DFT results

## Ag$_3$RhF$_6$ in C2/m, monoclinic
r2SCAN results
unit cell volume: 275.8 Å³
number of formula units Z: 2

## NaSrSb in P63/mmc
PET-MAD-S 1.6 (machine-learned potential) results
unit cell volume: 190.3 Å³
number of atoms in the cell: 6

## HfTiC$_2$ in Cm, monoclinic
PET-OMAD-S (machine-learned potential) results
unit cell volume: 267.3 Å³
number of atoms in the cell: 24

## FeGa$_4$ in Im$\bar{3}$m, cubic
MACE-MPA-0 (machine-learned potential) results
unit cell volume (10 atoms): 167.0 Å³

## Sc2In2S in R-3m
optPBE-vdW results
unit cell volume (hexagonal axes): 346.6 Å³
number of formula units Z: 3
volume per atom: 23.11 Å³

## Sr$_2$VO$_4$ in P2$_1$/c, monoclinic
r²SCAN+U results
unit cell volume (Z = 4): 424.2 Å³
volume per atom: 15.15 Å³

## Ir$_4$Ni in R$\bar{3}$m, rhombohedral
HSE06 results
unit cell volume (hexagonal axes, 15 atoms): 201.0 Å³

## CuMnWS$_4$ in P$\bar{4}$2c, tetragonal
r2SCAN results
unit cell volume: 337.3 Å³
number of atoms in the cell: 14
volume per atom: 24.09 Å³

## NaHfSe$_2$ in P$\bar{3}$m1, trigonal
r2SCAN results
unit cell volume: 89.32 Å³
number of formula units Z: 1
volume per atom: 22.33 Å³

## LuHI in R$\bar{3}$m, rhombohedral
r²SCAN+rVV10 results
unit cell volume (hexagonal axes, Z = 6): 388.1 Å³
volume per atom: 21.56 Å³

## NaGaSn in P6$_3$/mmc, hexagonal
LDA results
unit cell volume (6 atoms): 153.8 Å³

## Ba$_3$ZrO$_5$ in Cm, monoclinic
HSE06 results
unit cell volume: 329.9 Å³
number of formula units Z: 2
volume per atom: 18.33 Å³

## Nb2WMo in P4/mmm
PET-OMat-S (machine-learned potential) results
unit cell volume: 68.11 Å³
number of formula units Z: 1
volume per atom: 17.03 Å³

## CaFeO$_2$Br in C2/m, monoclinic
r²SCAN+U results
unit cell volume (20 atoms): 345.2 Å³
volume per atom: 17.26 Å³

## NaPbTiBiO$_6$ in F$\bar{4}$3m, cubic
WC results
unit cell volume (40 atoms): 519.8 Å³

## GeSbTe$_3$ in R$\bar{3}$, rhombohedral
PET-OMat-S+D3(BJ) (machine-learned potential) results
unit cell volume (hexagonal axes): 938.5 Å³
number of atoms in the cell: 30
volume per atom: 31.28 Å³

## CaLaAg$_2$Pb$_2$ in P$\bar{3}$m1, trigonal
HSE06 results
unit cell volume (Z = 1): 161.1 Å³
volume per atom: 26.85 Å³

## rocksalt indium nitride in Fm$\bar{3}$m, cubic
rev-vdW-DF2 results
unit cell volume: 104.7 Å³
number of atoms in the cell: 8
volume per atom: 13.09 Å³

## Ag3ThI2Br6 in C2/m, no. 12
r²SCAN+rVV10 results
unit cell volume: 749.3 Å³
number of atoms in the cell: 24

## B1 aluminum arsenide
PBEsol results
unit cell volume: 144.8 Å³
number of atoms in the cell: 8
volume per atom: 18.10 Å³

## CaPbTi2O6 in Pmc21
r2SCAN results
unit cell volume: 237.4 Å³
number of atoms in the cell: 20

## HgSnAs2 in I-42d
HISS+SOC results
unit cell volume (Z = 4): 442.5 Å³

## KTeF$_7$ in Cmcm, orthorhombic
r2SCAN results
unit cell volume: 644.0 Å³
number of formula units Z: 4

## Al$_2$LaZn$_3$ in P6/mmm, hexagonal
LDA results
unit cell volume (Z = 1): 105.5 Å³

## Hf$_2$MoN$_3$ in P$\bar{3}$m1, trigonal
PBE results
unit cell volume (6 atoms): 67.09 Å³
volume per atom: 11.18 Å³

## Li$_2$CdSe$_2$ in P3m1, trigonal
r2SCAN results
unit cell volume (Z = 1): 107.2 Å³
volume per atom: 21.43 Å³

## SnGe$_3$Se$_4$ in P3m1, trigonal
r²SCAN+rVV10 results
remark: doubtful: it relaxed to a cell whose proportions differ from the given one's by over 8%
unit cell volume: 219.7 Å³
number of formula units Z: 1
volume per atom: 27.47 Å³

## Lu$_7$Y$_8$RuO$_{16}$(O$_2$)$_8$ in Cm, monoclinic
PBE0 results
unit cell volume: 1198 Å³
number of atoms in the cell: 96
volume per atom: 12.48 Å³

## HfZrMg$_4$ in Immm, orthorhombic
MACE-MPA-0 (machine-learned potential) results
unit cell volume: 260.5 Å³
number of atoms in the cell: 12
volume per atom: 21.71 Å³

## K$_3$AuSe$_2$ in R$\bar{3}$c, rhombohedral
r2SCAN results
unit cell volume (hexagonal axes, Z = 6): 1256 Å³

## Cu3SbS4 in P-43m
r2SCAN results
unit cell volume: 155.0 Å³
number of formula units Z: 1

## α-GaO(OH) in Pnma
r2SCAN results
unit cell volume: 131.2 Å³
number of atoms in the cell: 16